Simulation summary

According to r²SCAN with HSE06 band edges, Si replacing B in Ba7Zr(BO3)6 in R-3 (Δμ at the growth limit of lowest defect ΔHf) (remark: further charges may be stable) has a formation energy at the VBM for charge state +1 of -2.63 eV.
According to r²SCAN+rVV10, ordered BiOI0.5Cl0.5 in P4mm has an E_above_hull of 12 meV per atom, a crystal binding energy relative to isolated atoms of 3.55 eV per atom, a density of 7.86 g/cm3 and a DFT+SOC formation energy of -1.132 eV per atom.
According to r²SCAN and r²SCAN+rVV10, plumboselite (Pb3O2(SeO3)) has an index of refraction for a-polarized light of 2.281, a refractive index for light polarized along the b axis of 2.241 and a nc of 2.209.
According to r2SCAN, Si replacing Al adjacent to Ge replacing Al in alpha-Al2O3 in R-3c has a binding energy of the complex for Ge_Al^{+1} + Si_Al^{+1} → (Ge_Al-Si_Al)^{+2} (energy released on pairing) of -0.42 eV, a binding energy of the complex for Ge_Al^{-1} + Si_Al^{+1} → (Ge_Al-Si_Al)^{0} (energy released on pairing) of 0.58 eV and a binding energy of the complex for Ge_Al^{-1} + Si_Al^{-1} → (Ge_Al-Si_Al)^{-2} (energy released on pairing) of 1.38 eV.
At the r2SCAN level, Pd2InSb in P21/c shows a ρλ along the worst axis of 23.8 ×10⁻¹⁶ Ω m².
According to r2SCAN, spinel Co3S4 has a K0 of 107 GPa.
At the r2SCAN level, Pd2Al13 in P-1 shows a cell volume per atom of 16 A^3/atom.
According to r²SCAN+U+rVV10 shifted to the HSE06 gap, MnPoI6 in P-31m has a zero-frequency electronic refractive index of 2.56, a high-frequency relative permittivity of 6.54, a n at 589 nm of 2.93, a Δn(λ → ∞) of 0.123, a double refraction for 589 nm light of 0.112 and a threshold energy for direct absorption of 1 per micrometer of 2.51 eV.